{"formula": "Rb₂S₃(010) surface", "sg": "Cmc2₁", "case": "outermost layer Rb, subsurface Rb and 2 S", "xc": "r²SCAN+rVV10", "displacement of surface rubidium atoms away from the middle of the slab [Å]": -0.18}
{"formula": "AuGeAs", "sg": "C2", "case": "electrons", "xc": "r²SCAN with spin–orbit coupling", "remark": "The undoped crystal's own electrons and holes change the coefficient by 10 μV/K or more up to 10¹⁹ per cm³ at 600 K and up to 10²⁰ at 900 K, and the second set's often at heavier doping and lower temperature too. Those values hang on the gap, and on giving electrons and holes the same relaxation time. r2SCAN usually makes a gap too narrow. HSE06 gives these bands a gap of 0.46 eV", "thermoelectric power at 900 K and a carrier density of 1e+18 cm⁻³ [uV/K]": -1, "thermoelectric power at 900 K and a carrier density of 1e+19 cm⁻³ [uV/K]": -98, "thermoelectric power at 900 K and a carrier density of 1e+20 cm⁻³ [uV/K]": -242, "thermoelectric power at 900 K and a carrier density of 1e+21 cm⁻³ [uV/K]": -116}
{"formula": "Sn₈TeS₇", "sg": "Cm", "xc": "HSE06", "computed bandgap [eV]": 0.95}
{"formula": "In₈Te₁₂S₃", "sg": "C2/c", "xc": "r²SCAN+rVV10", "centre of gravity of the occupied Te 5p states with respect to the top of the valence band [eV]": -2.30, "3p-projected electron count per S site in the occupied bands": 4.7, "centre of gravity of the occupied S 3p states with respect to the top of the valence band [eV]": -2.68}